Computed values

## AlCuY (No. 189), S in dilute solid solution
r2SCAN results
remark: it replaces Cu
heat of solution at saturation: 1.20 eV
change of volume: 0.4 Å³ per solute atom

## lithium cuprate (Li2CuO2) (No. 71), double counting: following, bands: pbesol, kelvin: 600
PBEsol+DMFT at 600 K results
magnetic ions' share of the states at the poorer edge of the gap by DMFT, taken as 0 if there is no gap or a wide band sets it: 34 %

## Ti3Te4 (C2/m), dilute Al solute
r²SCAN+rVV10 results
remark: it replaces Ti; with a chemical potential of -0.99 eV for the replaced atom
heat of solution from its element: 0.31 eV

## AsLaO2Ti (No. 63)
r2SCAN results
electrons per atom (filled shells, As 4s): 1.6
band centre from the Fermi level (filled shells, As 4s): -10.69 eV
electrons per atom (filled shells, As 4p): 3.8
band centre from the Fermi level (filled shells, As 4p): -2.46 eV
electrons per atom (filled shells, O 2p): 4.8
band centre from the Fermi level (filled shells, O 2p): -3.97 eV

## P42/mmc PtS(110) on P-3m1 BaMg2Sb2(10-11)
r²SCAN+rVV10 with HSE06 band edges results
valence offset (film less substrate): -0.68 eV
conduction offset (film less substrate): -0.28 eV

## Dy5Tl3 (No. 193)
r2SCAN results
plasma frequency: 1.77 eV
rms Fermi velocity: 1.81 ×10⁵ m/s
resistivity times mean free path: 32.4 ×10⁻¹⁶ Ω m²
lowest plasma frequency: 1.62 eV
highest plasma frequency: 2.04 eV
resistivity times mean free path along best axis: 24.0 ×10⁻¹⁶ Ω m²

## CrNaO8S2 (No. 12)
HSE06 results
calculated least direct gap: 4.96 eV

## CdGa4MgS8 (No. 81)
r²SCAN + SOC results
valence split off energy: 0.077 eV
valence spin splitting: 7 meV
valence spin splitting coefficient α: 0.15 eV Å
conduction spin splitting: 0.00 meV

## Cd4HgSe2Te3 (No. 160)
mBEEF results
remark: doubtful: it includes the strain energy of another functional's geometry
energy of formation: -0.52 eV per atom

## Au2F8Sn (No. 2)
r²SCAN+rVV10 results
bulk over shear modulus: 2.34
longitudinal sound speed: 2.78 km/s
transverse sound speed: 1.45 km/s
mean sound speed: 1.62 km/s
Debye temperature: 199 K
minimum lattice thermal conductivity: 0.54 W/(m K)

## BClH4Na2O4 (No. 129), T = 300 K
r2SCAN results
frequency below which heat is carried in 100 nm grains (50%): 82 cm-1

## ClCuO2Sr2 (No. 166)
r2SCAN results
mean on site force constant (Sr): 117 N/m
mean on site force constant (Cu): 208 N/m
mean on site force constant (O): 174 N/m
mean on site force constant (Cl): 44 N/m

## Au2MnAl (P4/mmm)
r2SCAN results
net moment: 0.00 μB per atom
expt.: Au2MnAl (Fm-3m): saturation moment per atom 0.775 μB

## wurtzite ZnO (P63mc), self-trapped hole
r2SCAN results
remark: no self-trapped carrier was found
trapping energy: 0.00 eV

## Cr2Ge3PdTi3 (No. 38)
r2SCAN results
energy of formation: -0.50 eV per atom

## Mg5Pd2Sn4 (No. 55)
r2SCAN results
nearest neighbours (Mg–Pd): 2.72 Å
nearest neighbours (Pd–Sn): 2.75 Å
nearest neighbours (Mg–Sn): 3.02 Å

## LaMg6Y5 (No. 65)
r2SCAN results
elastic constant (C44): 39.6 GPa
elastic constant (C55): 40.0 GPa
elastic constant (C66): 8.4 GPa

## Al2Se5 (No. 12), mobile electrons
r²SCAN + SOC results
Seebeck coefficient at 300 K (doping 1e+18 per cm³): -475 μV/K
Seebeck coefficient at 300 K (doping 1e+19 per cm³): -283 μV/K
Seebeck coefficient at 300 K (doping 1e+20 per cm³): -128 μV/K
Seebeck coefficient at 300 K (doping 1e+21 per cm³): -17 μV/K

## Ti3VWN5 (R3m)
MACE-MPA-0 (machine-learned potential) results
lowest optical phonon at the zone centre (negative if imaginary): 67.81 cm⁻¹

## CoCuRu2(11-20) slab (No. 187), 3.9 Å thick layer
r2SCAN results
density of states within about 0.2 eV of the Fermi level: 0.894 states/eV per atom
spin polarisation near the Fermi level: -7.99 %
largest spin moment on one atom: 2.075 μB

## As6Ba4Cd3Li2 (No. 63)
r²SCAN+rVV10 results
nearest neighbours (As–As): 2.50 Å
nearest neighbours (Li–As): 2.57 Å
nearest neighbours (Cd–As): 2.71 Å
nearest neighbours (Ba–As): 3.27 Å

## gadolinium cuprate (Gd2CuO4) (No. 139), under uniaxial strain of -0.8% in the [100] direction
PBEsol+DMFT results
largest lasting moment of a d shell in the paramagnet: 0.221 μB
largest instantaneous moment of a d shell: 0.787 μB
mass enhancement of the quasiparticles: 1.936

## CaIr4Bi12 (Im-3)
r²SCAN+rVV10 results
plasma frequency: 2.12 eV
rms Fermi velocity: 4.04 ×10⁵ m/s
resistivity times mean free path: 53.4 ×10⁻¹⁶ Ω m²

## CaGe2RhY (No. 12)
r2SCAN results
states at the Fermi level per eV per atom of its element (Ca 3d): 0.20
states at the Fermi level per eV per atom of its element (Y 4d): 0.48
states at the Fermi level per eV per atom of its element (Rh 4d): 0.60
states at the Fermi level per eV per atom of its element (Ge 4s): 0.019
states at the Fermi level per eV per atom of its element (Ge 4p): 0.32

## La2O2Sc4Si3 (No. 139)
r2SCAN results
plasma frequency: 1.94 eV
rms Fermi velocity: 2.99 ×10⁵ m/s
resistivity times mean free path: 41.2 ×10⁻¹⁶ Ω m²
lowest plasma frequency: 1.36 eV
highest plasma frequency: 2.17 eV
resistivity times mean free path along best axis: 34.9 ×10⁻¹⁶ Ω m²

## CaIr2B2 (Fddd), electrons
HSE06 + SOC results
Seebeck coefficient at 900 K (doping 1e+18 per cm³): 21 μV/K
Seebeck coefficient at 900 K (doping 1e+19 per cm³): 21 μV/K
Seebeck coefficient at 900 K (doping 1e+20 per cm³): 19 μV/K
Seebeck coefficient at 900 K (doping 1e+21 per cm³): 3 μV/K

## Nb2TaTe8W (No. 44)
r²SCAN+rVV10 results
quadrupole coupling size (Nb): 59.8 MHz
highest NQR line (Nb): 9.95 MHz
field gradient Vzz (W): -19.5 ×10²¹ V/m²
field gradient's asymmetry (W): 0.17

## Se2SiTa (No. 194)
r2SCAN results
density: 7.144 g/cm³
mean distance to the nearest neighbour: 2.596 Å
lattice constant a: 3.366 Å
lattice constant c: 17.38 Å
mean distance from the Si site to its 2 nearest neighbours: 2.656 Å

## CuLaO2 (No. 194)
r2SCAN results
strongest Raman line: 333 cm-1
strongest Raman line percent of area: 45
strongest Raman line efficiency: 200 ×10⁻⁹ per cm per sr
total Raman efficiency: 440 ×10⁻⁹ per cm per sr
mean electronic permittivity: 4.57

## Au2SbSn (No. 160)
MACE-MPA-0 (machine-learned potential) results
lowest optical phonon at the zone centre (negative if imaginary): 50.86 cm⁻¹

## Al2Cu4MnSc (No. 123)
r2SCAN results
magnetisation: 0.39 T
spin polarisation at Fermi level: -5 %

## Ba3MgO9Pt2 (No. 164)
r2SCAN results
rms displacement along one axis at 298 K (Ba): 0.074 Å
rms displacement along one axis at 298 K (Mg): 0.075 Å
rms displacement along one axis at 298 K (Pt): 0.051 Å
rms displacement along one axis at 298 K (O): 0.102 Å